{"formula": "HfTaCoNi", "sg": "Amm2", "xc": "HSE12s", "lowest optical phonon frequency at Γ (imaginary shown as negative) [cm⁻¹]": 105.8}
{"formula": "tetragonal Ca4GeTe5", "sg": "I4, #79", "xc": "PET-OMAD-S (machine-learned potential)", "lowest optical phonon frequency at Γ (imaginary shown as negative) [cm⁻¹]": 56.03, "lattice thermal conductivity (κ_xx + κ_yy + κ_zz)/3 at 300 K [W/(m K)]": 3.100, "in-plane (⊥ c) lattice thermal conductivity at 300 K [W/(m K)]": 2.994, "lattice thermal conductivity parallel to c (300 K) [W/(m K)]": 3.313, "isotopically pure lattice thermal conductivity κ_pure at 300 K, averaged over x, y and z [W/(m K)]": 3.154}
{"formula": "B19 WIr", "sg": "Pmma", "case": "-0.8% biaxial strain in the (001) plane", "xc": "DFT (PBEsol)", "lowest optical phonon frequency at Γ (imaginary shown as negative) [cm⁻¹]": 108.0}
{"formula": "trigonal ordered GaTe0.5S0.5", "sg": "P-3m1, #164", "xc": "PET-OMat-S+D3(BJ) (machine-learned potential)", "lowest optical phonon frequency at Γ (imaginary shown as negative) [cm⁻¹]": 20.93}
{"formula": "tetragonal Co2LaSiGe", "sg": "I4mm, #107", "xc": "DFT (PBEsol)", "lowest optical phonon frequency at Γ (imaginary shown as negative) [cm⁻¹]": 144.7}
{"formula": "monoclinic TiSn2Se4Te2", "sg": "C2/m, #12", "case": "at 4.5 GPa", "xc": "r²SCAN+D3(BJ)", "lowest optical phonon frequency at Γ (imaginary shown as negative) [cm⁻¹]": 44.07}
{"formula": "PbMoF6", "sg": "R-3", "xc": "DFT (r2SCAN)", "remark": "doubtful: it relaxed to a cell whose proportions differ from the given one's by over 8%", "lowest optical phonon frequency at Γ (imaginary shown as negative) [cm⁻¹]": 70.69}
{"formula": "rhombohedral ordered MgAl0.5Ga1.5O4", "sg": "R-3m, #166", "xc": "MACE-MPA-0 (machine-learned potential)", "lowest optical phonon frequency at Γ (imaginary shown as negative) [cm⁻¹]": 124.2}
{"formula": "B2 MgAu", "case": "+1.5% biaxial strain in the (001) plane", "xc": "SOGGA", "lowest optical phonon frequency at Γ (imaginary shown as negative) [cm⁻¹]": 209.0}
{"formula": "tetragonal InCuGeS4", "sg": "I-4, #82", "xc": "DFT (PBEsol)", "lowest optical phonon frequency at Γ (imaginary shown as negative) [cm⁻¹]": 83.85}
{"formula": "rhombohedral ordered Cd0.6Zn0.4Se0.4Te0.6", "sg": "R3m, #160", "xc": "Stillinger-Weber (force field)", "lowest optical phonon frequency at Γ (imaginary shown as negative) [cm⁻¹]": 34.34}
{"formula": "rhombohedral ordered Cd0.75Hg0.25Te", "sg": "R3m, #160", "case": "+0.75% uniaxial strain along [1-100]", "xc": "Stillinger-Weber (force field)", "lowest optical phonon frequency at Γ (imaginary shown as negative) [cm⁻¹]": 31.45}
{"formula": "tetragonal tantalum monophosphide (TaP)", "sg": "I4_1md, #109", "case": "-0.8% biaxial strain in the (001) plane", "xc": "DFT (LDA)", "lowest optical phonon frequency at Γ (imaginary shown as negative) [cm⁻¹]": 146.5}
{"formula": "YScF6", "sg": "Fm-3m", "xc": "SevenNet-0 (machine-learned potential)", "lowest optical phonon frequency at Γ (imaginary shown as negative) [cm⁻¹]": 14.27}
{"formula": "LiZnP", "sg": "F-43m", "xc": "DFT (PBEsol)", "lowest optical phonon frequency at Γ (imaginary shown as negative) [cm⁻¹]": 238.9, "lattice thermal conductivity (κ_xx + κ_yy + κ_zz)/3 at 300 K [W/(m K)]": 10.12, "isotopically pure lattice thermal conductivity κ_pure at 300 K, averaged over x, y and z [W/(m K)]": 10.36}
{"formula": "orthorhombic W4TaMo", "sg": "Cmmm, #65", "xc": "hybrid DFT (HSE06)", "lowest optical phonon frequency at Γ (imaginary shown as negative) [cm⁻¹]": 153.2}
{"formula": "Pb3Sn2SeTe4", "sg": "R-3m", "case": "+0.8% biaxial strain in the (11-20) plane", "xc": "hybrid DFT (HSE06)", "lowest optical phonon frequency at Γ (imaginary shown as negative) [cm⁻¹]": -34.23}
{"formula": "tetragonal AlMo2Ti3", "sg": "P4/mmm, #123", "xc": "DFT (PBEsol)", "lowest optical phonon frequency at Γ (imaginary shown as negative) [cm⁻¹]": 100.7, "phonon-limited basal-plane resistivity at 300 K [μΩ cm]": 21.50, "c-axis electron-phonon resistivity at 300 K [μΩ cm]": 88.12, "total EPC strength λ": 0.802, "mean free path l_e of conduction electrons at 300 K [nm]": 3.188}
{"formula": "orthorhombic Be3MgS3Se", "sg": "Pmm2, #25", "xc": "PET-OMat-S (machine-learned potential)", "lowest optical phonon frequency at Γ (imaginary shown as negative) [cm⁻¹]": 101.9}
{"formula": "cubic strontium hexafluorozirconate (SrZrF6)", "sg": "Fm-3m, #225", "xc": "DFT (r2SCAN)", "lowest optical phonon frequency at Γ (imaginary shown as negative) [cm⁻¹]": 21.20, "mean electronic dielectric constant ε_∞": 1.840, "isotropically averaged refractive index n(λ → ∞)": 1.356, "refractive index difference n_e − n_o": 0.000}
{"formula": "orthorhombic CuMgO2", "sg": "Cmme, #67", "xc": "SevenNet-0 (machine-learned potential)", "lowest optical phonon frequency at Γ (imaginary shown as negative) [cm⁻¹]": 111.8}
{"formula": "Nb3W", "sg": "Pm-3n", "case": "+2.25% shear strain between [001] and [110]", "xc": "DFT (r2SCAN)", "lowest optical phonon frequency at Γ (imaginary shown as negative) [cm⁻¹]": 95.09}
{"formula": "hexagonal AuKBr2", "sg": "P6_3/mmc, #194", "case": "on the lattice of KAuCl2", "xc": "DFT (PBEsol)", "lowest optical phonon frequency at Γ (imaginary shown as negative) [cm⁻¹]": -25.05}
{"formula": "L12 Rh3Nb", "case": "-3% biaxial strain in the (111) plane, other dimensions held", "xc": "PET-OMat-S (machine-learned potential)", "lowest optical phonon frequency at Γ (imaginary shown as negative) [cm⁻¹]": 161.8}